DFT (PBE) predicts that GeSi2 (P3m1) has a unit cell volume (Z = 2) of 129.2 Å³.
DFT-LDA gives gallium aluminum antimonide (GaAlSb<sub>2</sub>) (R-3m) a unit cell volume (hexagonal axes) of 273.3 Å³, a number of formula units Z of 3 and a volume per atom of 22.77 Å³.
r²SCAN+rVV10 gives barium bismuth nitride (Ba<sub>3</sub>BiN) (P6<sub>3</sub>/mmc) a unit cell volume of 335.0 Å³, a number of atoms in the cell of 10 and a volume per atom of 33.50 Å³.
DFT (PBEsol) predicts that Hf<sub>4</sub>MgN<sub>2</sub>Se (P-6m2) has a unit cell volume (Z = 1) of 127.3 Å³ and a volume per atom of 15.91 Å³.
r2SCAN meta-GGA predicts that Zr3NiSi3 (C2/m) has a unit cell volume of 461.4 Å³ and a number of atoms in the cell of 28.
PET-MAD-S 1.6 (machine-learned potential) predicts that fluorite-type AuIn<sub>2</sub> has a unit cell volume of 284.1 Å³ and a number of formula units Z of 4.
MACE-MPA-0 (machine-learned potential) gives lanthanum bismuth aluminum oxide (LaBiAl<sub>2</sub>O<sub>6</sub>) (P4/mmm) a unit cell volume (Z = 1) of 111.0 Å³.
r2SCAN meta-GGA predicts that intermetallic Mg<sub>2</sub>Co<sub>3</sub>Al<sub>2</sub> (I4/mmm) has a unit cell volume (14 atoms) of 187.3 Å³ and a volume per atom of 13.38 Å³.